DFT results

| Formula | Space group | Functional | Result |
|---|---|---|---|
| Ba6Mg11F34 | P-1 | r2SCAN meta-GGA | root-mean-square displacement of Ba along one axis at 298 K 0.094 Å; root-mean-square displacement of Mg along one axis at 298 K 0.082 Å; root-mean-square displacement of F along one axis at 298 K 0.108 Å |
| KZn4(BO3)3 | P2/c | r2SCAN meta-GGA | root-mean-square displacement of K along one axis at 298 K 0.195 Å; root-mean-square displacement of Zn along one axis at 298 K 0.105 Å; root-mean-square displacement of B along one axis at 298 K 0.104 Å; root-mean-square displacement of O along one axis at 298 K 0.128 Å |
| Ba3SrSi2 | Pmc21 | r2SCAN meta-GGA | root-mean-square displacement of Ba along one axis at 298 K 0.139 Å; root-mean-square displacement of Sr along one axis at 298 K 0.158 Å; root-mean-square displacement of Si along one axis at 298 K 0.137 Å |
| NbNiP | Pnma | r2SCAN meta-GGA | root-mean-square displacement of Nb along one axis at 298 K 0.058 Å; root-mean-square displacement of Ni along one axis at 298 K 0.069 Å; root-mean-square displacement of P along one axis at 298 K 0.062 Å |
| MnRhP | P-62m | r2SCAN meta-GGA | root-mean-square displacement of Mn along one axis at 298 K 0.083 Å; root-mean-square displacement of Rh along one axis at 298 K 0.072 Å; root-mean-square displacement of P along one axis at 298 K 0.071 Å |
| MnAs2O4 | P42/mbc | r2SCAN+U | root-mean-square displacement of Mn along one axis at 298 K 0.096 Å; root-mean-square displacement of As along one axis at 298 K 0.099 Å; root-mean-square displacement of O along one axis at 298 K 0.115 Å |
| SnTa3S6 | P63/mcm | r2SCAN meta-GGA | root-mean-square displacement of Sn along one axis at 298 K 0.118 Å; root-mean-square displacement of Ta along one axis at 298 K 0.065 Å; root-mean-square displacement of S along one axis at 298 K 0.075 Å |
| YHfSbO6 | P-31c | r2SCAN meta-GGA | root-mean-square displacement of Y along one axis at 298 K 0.069 Å; root-mean-square displacement of Hf along one axis at 298 K 0.067 Å; root-mean-square displacement of Sb along one axis at 298 K 0.058 Å; root-mean-square displacement of O along one axis at 298 K 0.078 Å |
| CsTi2Cl7 | P2/c | r2SCAN+U+rVV10 | root-mean-square displacement of Cs along one axis at 298 K 0.157 Å; root-mean-square displacement of Ti along one axis at 298 K 0.113 Å; root-mean-square displacement of Cl along one axis at 298 K 0.139 Å |
| Cd4Se3S | Pmn21 | r2SCAN+rVV10 | root-mean-square displacement of Cd along one axis at 298 K 0.149 Å; root-mean-square displacement of Se along one axis at 298 K 0.132 Å; root-mean-square displacement of S along one axis at 298 K 0.129 Å |
| Cu(AsF6)F | Imma | r2SCAN meta-GGA | root-mean-square displacement of Cu along one axis at 298 K 0.120 Å; root-mean-square displacement of As along one axis at 298 K 0.137 Å; root-mean-square displacement of F along one axis at 298 K 0.177 Å |
| LaNi2B2C | I4/mmm | r2SCAN meta-GGA | root-mean-square displacement of La along one axis at 298 K 0.069 Å; root-mean-square displacement of Ni along one axis at 298 K 0.073 Å; root-mean-square displacement of B along one axis at 298 K 0.080 Å; root-mean-square displacement of C along one axis at 298 K 0.077 Å |